ordered In0.625Al0.375As in R3m / r²SCAN / calculated band gap 0.64 eV
Sn2SiSe6 in R-3 / LDA / V/N 23.4 Å3/atom